Compound, Symmetry, Functional, Result
orthorhombic Mn2FeGe, Ama2, SevenNet-0 (machine-learned potential), unit cell volume (Z = 4) 188.7 Å³; volume per atom 11.80 Å³
tetragonal BaCa7Ti8O24, I-4m2, HSE06, unit cell volume (80 atoms) 905.6 Å³; volume per atom 11.32 Å³
monoclinic Nb6W, C2/m, PET-OMat-S (machine-learned potential), unit cell volume (14 atoms) 251.1 Å³; volume per atom 17.94 Å³
CsAu3Se2, P-3m1, HSE06, unit cell volume 206.4 Å³; number of formula units Z 1
Sr8GaSn2, C2/m, r2SCAN, unit cell volume 878.7 Å³; number of atoms in the cell 22
triclinic KLi3PbO4, P-1, r2SCAN, unit cell volume (Z = 2) 221.2 Å³; volume per atom 12.29 Å³
HfZrNb2O8, Pm, PBE, unit cell volume (12 atoms) 135.9 Å³
hexagonal ReB2, P63/mmc, r2SCAN, unit cell volume (12 atoms) 106.6 Å³